Simulation summary

1. La2Ag2O2TeSe in P4mm: r2SCAN constant-volume specific heat (Cv, 298 K) 0.253 J/g·K